{"formula": "GdPt", "sg": "Cmcm", "xc": "DFT (r2SCAN)", "cell volume [Å³]": 181.4, "number of atoms in the cell": 8}
{"formula": "C3 N6 Sc2", "sg": "C2/m", "xc": "DFT (PBEsol)", "unit-cell volume [Å³]": 236.3, "number of formula units Z": 2}
{"formula": "CaTiV(PO4)3", "sg": "Cc", "xc": "r²SCAN+U", "unit cell volume (Z = 4) [Å³]": 923.0}
{"formula": "Mg1 O8 Sn7", "sg": "R3m", "xc": "vdW-DF-C09", "volume of the unit cell (hexagonal axes) [Å³]": 870.2, "number of atoms in the cell": 48}
{"formula": "Ge1 O7 Si1 Sn1 Zr1", "sg": "P1", "xc": "HSE03", "volume of the conventional unit cell [Å³]": 146.5, "number of formula units Z": 1, "volume per atom [Å³]": 13.32}
{"formula": "Al1 Ca1 Tb1 Te4", "sg": "Pnma", "xc": "r²SCAN+rVV10", "volume of the unit cell (28 atoms) [Å³]": 974.7, "volume per atom [Å³]": 34.81}
{"formula": "Cl6 Tl1 V2", "sg": "C2/m", "xc": "r²SCAN+U+rVV10", "unit cell volume [Å³]": 479.3, "number of formula units Z": 2}
{"formula": "Ag1 Ba1 Cu1 O4 Sr1", "sg": "Pmmm", "xc": "DFT (PBEsol)", "volume of the conventional unit cell [Å³]": 116.9, "number of formula units Z": 1, "volume per atom [Å³]": 14.62}
{"formula": "CaAt2", "sg": "P-3m1", "xc": "PET-MAD-S 1.6+D3(BJ) (machine-learned potential)", "unit cell volume (Z = 1) [Å³]": 125.8, "volume per atom [Å³]": 41.94}
{"formula": "L1₁-ordered PtCu", "xc": "PET-OMAD-S (machine-learned potential)", "cell volume V (hexagonal axes) [Å³]": 80.27, "number of atoms in the cell": 6, "volume per atom [Å³]": 13.38}
{"formula": "zinc telluride", "sg": "P3m1", "xc": "DFT (PBEsol)", "unit-cell volume (16 atoms) [Å³]": 446.6, "volume per atom [Å³]": 27.91}
{"formula": "Au1 Pd1 Zr4", "sg": "I422", "xc": "MS-B86bl", "conventional cell volume (Z = 2) [Å³]": 246.3}
{"formula": "Sb1 Te1 Y1 Zn1", "sg": "R3m", "xc": "r²SCAN+rVV10", "unit cell volume (hexagonal axes, 12 atoms) [Å³]": 367.3, "volume per atom [Å³]": 30.61}
{"formula": "Sr2CN2F2", "sg": "P-3m1", "xc": "DFT (r2SCAN)", "conventional cell volume (7 atoms) [Å³]": 117.7, "volume per atom [Å³]": 16.81}
{"formula": "C2 Sb1 Sc4 Te1", "sg": "P-6m2", "xc": "DFT (PBEsol)", "volume of the unit cell (Z = 1) [Å³]": 140.3, "volume per atom [Å³]": 17.54}
{"formula": "La1 O6 Sc2 Y1", "sg": "Pmc21", "xc": "DFT (r2SCAN)", "unit cell volume (Z = 2) [Å³]": 255.8, "volume per atom [Å³]": 12.79}